Sn4Zn2S3Se3 (P3m1)
functional: r2SCAN meta-GGA
cell volume V: 372.5 Å³
number of formula units Z: 1

Cu7B6S6 (R-3)
functional: HSE06 hybrid DFT
unit cell volume (hexagonal axes, 114 atoms): 1669 Å³

TiNbC2 (P4/mmm)
functional: SevenNet-l3i5 (machine-learned potential)
volume of the conventional unit cell (4 atoms): 43.60 Å³

SrIrRhO6 (P312)
functional: DFT (PBEsol)
volume of the conventional unit cell (Z = 1): 122.4 Å³

Bi-IV (Cmce)
functional: HSE06 hybrid DFT
unit cell volume: 505.4 Å³
number of atoms in the cell: 16

Zr2Hf3Ir (R-3m)
functional: r2SCAN meta-GGA
volume of the unit cell (hexagonal axes, 18 atoms): 382.8 Å³

SnSi3Ge6 (Cm)
functional: r2SCAN meta-GGA
cell volume V: 460.3 Å³
number of formula units Z: 2

LaScO3 (R-3c)
functional: r2SCAN meta-GGA
unit cell volume (hexagonal axes): 398.7 Å³
number of formula units Z: 6
volume per atom: 13.29 Å³